C₆H₂Cl₃OTl in #15 was studied in r2SCAN+rVV10, where its unit cell volume equals 1559 Å³, its number of atoms in the cell equals 104 and its volume per atom equals 14.99 Å³. Within revTPSS, KMgP in #129 is found to have a unit cell volume of 151.3 Å³ and a number of atoms in the cell of 6. Sc₂GaAlN₄ in #99 was studied in LDA, where its unit cell volume equals 79.31 Å³ and its number of formula units Z equals 1. Lu₂AgP₂O in #12 was studied in r2SCAN+D3(BJ)-ATM, where its unit cell volume equals 419.8 Å³ and its number of atoms in the cell equals 24. Mo₄S₅Se₃ in #8 was studied in r2SCAN+D3(BJ)-ATM, where its unit cell volume equals 459.7 Å³ and its number of formula units Z equals 2. Pb₃P₂Se₆ in #147 was studied in GGA-PBEsol, where its unit cell volume (11 atoms) equals 305.9 Å³. Within r2SCAN+rVV10, C₁₈H₁₆IS₈ in #2 is found to have a unit cell volume (43 atoms) of 524.6 Å³. Within r2SCAN+rVV10, CsAgNpS₃ in #63 is found to have a unit cell volume of 649.0 Å³, a number of atoms in the cell of 24 and a volume per atom of 27.04 Å³. NaInF₂ in #166 was studied in SevenNet-l3i5 (machine-learned potential), where its unit cell volume (hexagonal axes, Z = 3) equals 199.8 Å³ and its volume per atom equals 16.65 Å³. Within r²SCAN, TiCuGe in #194 is found to have a unit cell volume (Z = 2) of 85.50 Å³. Within HSE, CrCu3Se4 in P-43m is found to have a unit cell volume (Z = 1) of 184.3 Å³. Within GGA-PBE, Sn2GeSeTe2 in P-3m1 is found to have a unit cell volume (6 atoms) of 174.2 Å³ and a volume per atom of 29.04 Å³. MgCdHg₂Te₄ in #111 was studied in SCAN+rVV10, where its unit cell volume equals 270.7 Å³ and its number of formula units Z equals 1. In4AlSb5 in Imm2 was studied in GGA-PBEsol, where its unit cell volume (20 atoms) equals 670.3 Å³. Hf4TiSSe9 in Cm was studied in PET-OMAD-S+D3(BJ) (machine-learned potential), where its unit cell volume equals 649.3 Å³ and its number of atoms in the cell equals 30. Within GGA-PBEsol, Co₂PdNi in #65 is found to have a unit cell volume (8 atoms) of 92.78 Å³. Within r2SCAN+rVV10, In₃AsSe₆ in #2 is found to have a unit cell volume (20 atoms) of 545.6 Å³. Mg2PrCu9 in P63/mmc was studied in MACE-MPA-0 (machine-learned potential), where its unit cell volume equals 364.9 Å³ and its number of formula units Z equals 2. SnSiGeO₆ in #1 was studied in rigid-ion Morse (force field), where its unit cell volume (9 atoms) equals 145.9 Å³ and its volume per atom equals 16.21 Å³. AlPoI in #14 was studied in r2SCAN+rVV10, where its unit cell volume equals 447.7 Å³ and its number of atoms in the cell equals 12. Ge₂SiC in #25 was studied in GGA-PBEsol, where its unit cell volume equals 133.3 Å³ and its number of atoms in the cell equals 8. Tl₂ReCl₅F in #107 was studied in r2SCAN+rVV10, where its unit cell volume equals 446.0 Å³, its number of atoms in the cell equals 18 and its volume per atom equals 24.78 Å³. Within r²SCAN, Li₂GeAs₂ in #15 is found to have a unit cell volume of 419.2 Å³, a number of atoms in the cell of 20 and a volume per atom of 20.96 Å³. CrMnAs₂ in #11 was studied in GGA-PBE, where its unit cell volume equals 119.9 Å³ and its number of atoms in the cell equals 8. LiAl₂NbO₆ in #146 was studied in HSE, where its unit cell volume (hexagonal axes) equals 282.7 Å³, its number of formula units Z equals 3 and its volume per atom equals 9.423 Å³. Within r²SCAN, ScRu₂Ga₂ in #127 is found to have a unit cell volume of 151.3 Å³ and a number of formula units Z of 2. Cl in P21/c was studied in optB88-vdW, where its unit cell volume (4 atoms) equals 103.9 Å³. Na₈SeS₃ in #221 was studied in PET-OMat-S (machine-learned potential), where its unit cell volume equals 292.7 Å³, its number of atoms in the cell equals 12 and its volume per atom equals 24.39 Å³. high-temperature hexagonal CsCuCl₃ was studied in GGA-PBE, where its unit cell volume equals 281.9 Å³, its number of atoms in the cell equals 10 and its volume per atom equals 28.19 Å³. Within r²SCAN, Tl₇SbH₁₂ in #6 is found to have a unit cell volume of 453.8 Å³ and a number of atoms in the cell of 20. Within GGA-PBEsol, Ba₂OsAs₂ in #139 is found to have a unit cell volume of 304.3 Å³, a number of formula units Z of 2 and a volume per atom of 30.43 Å³. Within OFR2, V₂NiPt₂Pd in #25 is found to have a unit cell volume of 80.48 Å³ and a number of atoms in the cell of 6.